DFT results

According to DFT-r2SCAN, Li$_{2}$PtS$_{2}$ (Immm) has an electrons per atom (filled shells, Pt 5d) of 8.7, a band centre from the valence band top (filled shells, Pt 5d) of -3.40 eV, an electrons per atom (filled shells, S 3p) of 4.9 and a band centre from the valence band top (filled shells, S 3p) of -3.72 eV.

At the DFT-HSE06 level, Föppl-structure LiO (+1.5% uniaxial strain along [1-100]) (remark: doubtful) shows a hole mass (harmonic mean over directions) of 2.393 m_e.